Calculated properties

Within r2SCAN meta-GGA, Ti6AlP2 in P-62m is found to have a number of 3d electrons per titanium atom in filled states of 3.0, a band center ε_3d − E$_F$ of occupied Ti states of -1.47 eV, a number of 3p electrons per aluminum atom in filled states of 2.6, a band center ε_3p − E$_F$ of occupied Al states of -2.11 eV, a number of 3p electrons per phosphorus atom in filled states of 3.9 and a band center ε_3p − E$_F$ of occupied P states of -4.10 eV.

Within r2SCAN meta-GGA, In$_3$Y$_5$Sr in P6$_3$/mcm is found to have a number of 4d electrons per yttrium atom in filled states of 2.0, a band center ε_4d − E$_F$ of occupied Y states of -1.37 eV, a number of 5s electrons per indium atom in filled states of 1.2, a band center ε_5s − E$_F$ of occupied In states of -5.60 eV, a number of 5p electrons per indium atom in filled states of 2.8 and a band center ε_5p − E$_F$ of occupied In states of -1.55 eV.

SrMg5Pt2 in Immm was studied in r2SCAN meta-GGA, where its number of 5d electrons per platinum atom in filled states equals 9.6 and its band center ε_5d − E$_F$ of occupied Pt states equals -3.34 eV.

FeMn$_2$Ge in F$\bar{4}$3m was studied in r2SCAN meta-GGA, where its number of 4p electrons per germanium atom in filled states equals 3.4 and its band center ε_4p − E$_F$ of occupied Ge states equals -4.24 eV.

FeRb$_3$Cl$_5$ in I422 was studied in r2SCAN+U+rVV10, where its number of 4p electrons per rubidium atom in filled states equals 6.0, its occupied Rb 4p band center relative to the valence band maximum equals -9.65 eV, its number of 3d electrons per iron atom in filled states equals 6.2, its occupied Fe 3d band center relative to the valence band maximum equals -3.64 eV, its number of 3p electrons per chlorine atom in filled states equals 5.7 and its occupied Cl 3p band center relative to the valence band maximum equals -2.24 eV.

CuV$_{12}$Ge$_3$ in Pmmm was studied in r2SCAN meta-GGA, where its number of 4p electrons per germanium atom in filled states equals 3.3 and its band center ε_4p − E$_F$ of occupied Ge states equals -3.72 eV.

Within r2SCAN+rVV10, Y6FeBr10 in P-1 is found to have a number of 4d electrons per yttrium atom in filled states of 1.9, an occupied Y 4d band center relative to the valence band maximum of -2.98 eV, a number of 3d electrons per iron atom in filled states of 7.0, an occupied Fe 3d band center relative to the valence band maximum of -1.36 eV, a number of 4p electrons per bromine atom in filled states of 5.4 and an occupied Br 4p band center relative to the valence band maximum of -4.86 eV.

Within r2SCAN+rVV10, C$_2$H$_4$N$_4$S in P2$_1$/c is found to have a number of 3p electrons per sulfur atom in filled states of 3.7 and an occupied S 3p band center relative to the valence band maximum of -3.87 eV.

AcHS in P63/mmc was studied in r2SCAN meta-GGA, where its number of 6d electrons per actinium atom in filled states equals 1.8, its number of 5f electrons per actinium atom in filled states equals 0.5, its occupied Ac 5f band center relative to the valence band maximum equals -1.51 eV, its number of 1s electrons per hydrogen atom in filled states equals 1.1, its occupied H 1s band center relative to the valence band maximum equals -1.27 eV and its number of 3p electrons per sulfur atom in filled states equals 4.6.

Within r2SCAN meta-GGA, Rh$_4$ScGe$_2$ in Pnma is found to have a number of 4p electrons per germanium atom in filled states of 2.7 and a band center ε_4p − E$_F$ of occupied Ge states of -4.40 eV.

C16H17NO4S2 in P-1 was studied in r2SCAN+rVV10, where its number of 2p electrons per nitrogen atom in filled states equals 3.2, its occupied N 2p band center relative to the valence band maximum equals -5.64 eV, its number of 3p electrons per sulfur atom in filled states equals 4.1 and its occupied S 3p band center relative to the valence band maximum equals -2.22 eV.

Within r2SCAN meta-GGA, SrCo2In5 in Immm is found to have a number of 3d electrons per cobalt atom in filled states of 7.8, a band center ε_3d − E$_F$ of occupied Co states of -2.07 eV, a number of 5s electrons per indium atom in filled states of 1.2, a band center ε_5s − E$_F$ of occupied In states of -5.56 eV, a number of 5p electrons per indium atom in filled states of 2.3 and a band center ε_5p − E$_F$ of occupied In states of -3.09 eV.

CrGdTeO$_6$ in P$\bar{3}$1c was studied in r2SCAN+U, where its number of 5s electrons per tellurium atom in filled states equals 0.7, its occupied Te 5s band center relative to the valence band maximum equals -9.88 eV, its number of 5p electrons per tellurium atom in filled states equals 1.2, its occupied Te 5p band center relative to the valence band maximum equals -6.09 eV, its number of 2p electrons per oxygen atom in filled states equals 5.0 and its occupied O 2p band center relative to the valence band maximum equals -3.18 eV.

Within r2SCAN meta-GGA, CoCuTe$_4$ in C2/m is found to have a number of 5p electrons per tellurium atom in filled states of 4.2 and a band center ε_5p − E$_F$ of occupied Te states of -3.44 eV.

Within r2SCAN meta-GGA, Ga$_3$ZnHf$_2$ in Cmmm is found to have a number of 5d electrons per hafnium atom in filled states of 3.3, a band center ε_5d − E$_F$ of occupied Hf states of -2.40 eV, a number of 3d electrons per zinc atom in filled states of 9.9, a band center ε_3d − E$_F$ of occupied Zn states of -7.63 eV, a number of 4s electrons per gallium atom in filled states of 1.1 and a band center ε_4s − E$_F$ of occupied Ga states of -6.82 eV.

Within r2SCAN+rVV10, CdK$_3$Br$_5$ in I4/mcm is found to have a number of 3p electrons per potassium atom in filled states of 6.0, an occupied K 3p band center relative to the valence band maximum of -12.57 eV, a number of 4d electrons per cadmium atom in filled states of 10, an occupied Cd 4d band center relative to the valence band maximum of -7.75 eV, a number of 4p electrons per bromine atom in filled states of 5.7 and an occupied Br 4p band center relative to the valence band maximum of -1.60 eV.

Within r2SCAN meta-GGA, Sc2MgIr4In in P4/mmm is found to have a number of 3d electrons per scandium atom in filled states of 1.9, a band center ε_3d − E$_F$ of occupied Sc states of -2.57 eV, a number of 5d electrons per iridium atom in filled states of 8.2, a band center ε_5d − E$_F$ of occupied Ir states of -2.38 eV, a number of 5s electrons per indium atom in filled states of 1.1 and a band center ε_5s − E$_F$ of occupied In states of -6.65 eV.

Within r2SCAN meta-GGA, LiLaC$_2$O$_6$ in C2/c is found to have a number of 2p electrons per oxygen atom in filled states of 4.7 and an occupied O 2p band center relative to the valence band maximum of -2.95 eV.

C$_{36}$H$_{28}$N$_2$NiO$_2$ in P$\bar{1}$ was studied in r2SCAN+rVV10, where its number of 2p electrons per nitrogen atom in filled states equals 3.5, its occupied N 2p band center relative to the valence band maximum equals -5.83 eV, its number of 1s electrons per hydrogen atom in filled states equals 0.7, its occupied H 1s band center relative to the valence band maximum equals -6.42 eV, its number of 3d electrons per nickel atom in filled states equals 8.5 and its occupied Ni 3d band center relative to the valence band maximum equals -1.42 eV.

ordered Cs$_{0.5}$Rb$_{0.5}$K$_2$Bi in P$\bar{6}$m2 was studied in r2SCAN+rVV10, where its number of 6s electrons per bismuth atom in filled states equals 1.8, its occupied Bi 6s band center relative to the valence band maximum equals -9.14 eV, its number of 6p electrons per bismuth atom in filled states equals 4.7 and its occupied Bi 6p band center relative to the valence band maximum equals -0.52 eV.

Within r2SCAN meta-GGA, Ca4Pd2Ga3 in C2/m is found to have a number of 4d electrons per palladium atom in filled states of 9.4, a band center ε_4d − E$_F$ of occupied Pd states of -3.55 eV, a number of 4s electrons per gallium atom in filled states of 1.5, a band center ε_4s − E$_F$ of occupied Ga states of -6.16 eV, a number of 4p electrons per gallium atom in filled states of 2.7 and a band center ε_4p − E$_F$ of occupied Ga states of -2.23 eV.

Within r2SCAN meta-GGA, Al$_4$AgBa$_2$Si$_3$ in P$\bar{4}$m2 is found to have a number of 5p electrons per barium atom in filled states of 5.9, a band center ε_5p − E$_F$ of occupied Ba states of -13.85 eV, a number of 4d electrons per silver atom in filled states of 9.8, a band center ε_4d − E$_F$ of occupied Ag states of -5.59 eV, a number of 3p electrons per aluminum atom in filled states of 2.2 and a band center ε_3p − E$_F$ of occupied Al states of -3.93 eV.

MgCo2Al3 in P4/mmm was studied in r2SCAN meta-GGA, where its number of 3d electrons per cobalt atom in filled states equals 8.1, its band center ε_3d − E$_F$ of occupied Co states equals -1.93 eV, its number of 3p electrons per aluminum atom in filled states equals 2.5 and its band center ε_3p − E$_F$ of occupied Al states equals -3.98 eV.

GaSc$_3$O$_6$ in Cmc2$_1$ was studied in r2SCAN meta-GGA, where its number of 2p electrons per oxygen atom in filled states equals 5.0 and its occupied O 2p band center relative to the valence band maximum equals -2.05 eV.